At the HSE level, the fluorine-arsenic pair (F_N–As_N) in wurtzite gallium nitride shows a complex binding energy for As_N (q = 0) + F_N (q = +2) → (As_N-F_N) (q = +2) (> 0 is attractive) of 0.15 eV and a complex binding energy for As_N (q = 0) + F_N (q = 0) → (As_N-F_N) (q = 0) (> 0 is attractive) of 1.10 eV.
According to r²SCAN, P on Si's site next to a vacancy of Si in β-Si3N4 (space group P63/m) (remark: the host may rearrange around P_Si–v_Si(-2); P_Si–v_Si can rearrange into a lower defect; v_Si can rearrange into a lower defect) has a complex binding energy for P_Si (q = +1) + V_Si (q = -3) → (P_Si-V_Si) (q = -2) (> 0 is attractive) of 2.28 eV.
At the r²SCAN level, the fluorine-zinc pair (F_i–Zn_Si) in diamond cubic silicon (space group Fd-3m) shows a complex binding energy for Zn_Si (q = 0) + F_i (q = +1) → (Zn_Si-F_i) (q = +1) (> 0 is attractive) of 1.00 eV, a complex binding energy for Zn_Si (q = -1) + F_i (q = +1) → (Zn_Si-F_i) (q = 0) (> 0 is attractive) of 1.28 eV and a complex binding energy for Zn_Si (q = -2) + F_i (q = +1) → (Zn_Si-F_i) (q = -1) (> 0 is attractive) of 1.49 eV.
At the HSE level, Ba on Hf's site next to In on Hf's site in monoclinic HfO2 (space group P21/c) (remark: the host may rearrange around Ba_Hf–In_Hf(0); the host may rearrange around Ba_Hf(0)) shows a complex binding energy for neutral defects (> 0 is attractive) of 1.16 eV.
At the HSE level, the silicon-beryllium pair (Si_As–Be_Ga) in zinc-blende gallium arsenide shows a complex binding energy for Fermi energy at the valence band edge (> 0 is attractive) of -0.07 eV, a complex binding energy for Fermi energy at mid-gap (> 0 is attractive) of -0.58 eV, a complex binding energy for Fermi energy at the conduction band edge (> 0 is attractive) of -0.58 eV and a complex binding energy for neutral defects (> 0 is attractive) of -0.07 eV.
According to r²SCAN, the fluorine-carbon pair (F_i–C_O) in m-zirconia (remark: C_O–F_i(+2) can rearrange into a lower defect; C_O–F_i can rearrange into a lower defect; F_i can rearrange into a lower defect) has a complex binding energy for C_O (q = +3) + F_i (q = -1) → (C_O-F_i) (q = +2) (> 0 is attractive) of 1.85 eV.
According to HSE, the iron-chlorine pair (Fe_Ga–Cl_O) in β-gallium oxide (space group C2/m) has a complex binding energy for Fermi level at the host's own trapped hole's level (> 0 is attractive) of -0.37 eV, a complex binding energy for Fermi energy at mid-gap (> 0 is attractive) of 0.03 eV, a complex binding energy for Fermi energy at the conduction band edge (> 0 is attractive) of 0.79 eV and a complex binding energy for neutral defects (> 0 is attractive) of 1.18 eV.
According to HSE, the fluorine-fluorine pair (F_O–F_O) in sinoite (disilicon dinitride oxide) has a complex binding energy for Fermi energy at the valence band edge (> 0 is attractive) of -0.47 eV, a complex binding energy for Fermi energy at mid-gap (> 0 is attractive) of -0.45 eV and a complex binding energy for Fermi energy at the conduction band edge (> 0 is attractive) of -0.48 eV.
At the PBE0 level, the hafnium-boron pair (Hf_Al–B_Al) in wurtzite aluminum nitride (space group P63mc) shows a complex binding energy for B_Al (q = +1) + Hf_Al (q = +1) → (B_Al-Hf_Al) (q = +2) (> 0 is attractive) of -0.18 eV, a complex binding energy for B_Al (q = 0) + Hf_Al (q = +1) → (B_Al-Hf_Al) (q = +1) (> 0 is attractive) of 0.17 eV, a complex binding energy for B_Al (q = 0) + Hf_Al (q = 0) → (B_Al-Hf_Al) (q = 0) (> 0 is attractive) of 0.41 eV and a complex binding energy for B_Al (q = 0) + Hf_Al (q = -1) → (B_Al-Hf_Al) (q = -1) (> 0 is attractive) of 0.81 eV.
According to HSE, the germanium-calcium pair (Ge_Y–Ca_Y) in cubic yttrium oxide (remark: the host may rearrange around Ca_Y(+1)) has a complex binding energy for Ca_Y (q = +1) + Ge_Y (q = +1) → (Ca_Y-Ge_Y) (q = +2) (> 0 is attractive) of 0.94 eV.
At the r²SCAN level, the oxygen-carbon pair (O_S–C_S) in 2H-molybdenum disulfide (space group P63/mmc) (remark: C_S–O_S(-1) has its parts in two layers) shows a complex binding energy for C_S (q = -1) + O_S (q = 0) → (C_S-O_S) (q = -1) (> 0 is attractive) of -0.02 eV.
According to HSE, the fluorine-magnesium pair (F_i–Mg_Si) in 4H-silicon carbide has a complex binding energy for Mg_Si (q = 0) + F_i (q = +1) → (Mg_Si-F_i) (q = +1) (> 0 is attractive) of 2.00 eV, a complex binding energy for Mg_Si (q = -1) + F_i (q = +1) → (Mg_Si-F_i) (q = 0) (> 0 is attractive) of 2.23 eV, a complex binding energy for Mg_Si (q = -2) + F_i (q = +1) → (Mg_Si-F_i) (q = -1) (> 0 is attractive) of 2.29 eV and a complex binding energy for Mg_Si (q = -2) + F_i (q = -1) → (Mg_Si-F_i) (q = -3) (> 0 is attractive) of -0.45 eV.
According to HSE, the titanium-strontium pair (Ti_Hf–Sr_Hf) in ordered Hf0.5Zr0.5O2 (space group Pc) (compositionally ordered alloy) has a complex binding energy for Fermi energy at mid-gap (> 0 is attractive) of 0.34 eV and a complex binding energy for Fermi energy at the conduction band edge (> 0 is attractive) of -0.44 eV.
According to PBE0, the vacancy-vacancy pair (V_Si–V_O) in hafnon (hafnium silicate) (remark: the host may rearrange around v_O–v_Si(+1); v_O–v_Si can rearrange into a lower defect; v_Si can rearrange into a lower defect) has a complex binding energy for V_O (q = +2) + V_Si (q = -1) → (V_O-V_Si) (q = +1) (> 0 is attractive) of 4.39 eV.
At the HSE level, a vacancy of O next to interstitial H in hexagonal La2O3 (space group P-3m1) shows a complex binding energy for V_O (q = +2) + H_i (q = +1) → (V_O-H_i) (q = +3) (> 0 is attractive) of -0.32 eV and a complex binding energy for V_O (q = -2) + H_i (q = -1) → (V_O-H_i) (q = -3) (> 0 is attractive) of 0.24 eV.
According to HSE, the lanthanum-fluorine pair (La_Al–F_O) in corundum (alumina) has a complex binding energy for F_O (q = +1) + La_Al (q = +1) → (F_O-La_Al) (q = +2) (> 0 is attractive) of 0.14 eV, a complex binding energy for F_O (q = +1) + La_Al (q = 0) → (F_O-La_Al) (q = +1) (> 0 is attractive) of 0.43 eV and a complex binding energy for F_O (q = -1) + La_Al (q = 0) → (F_O-La_Al) (q = -1) (> 0 is attractive) of 1.56 eV.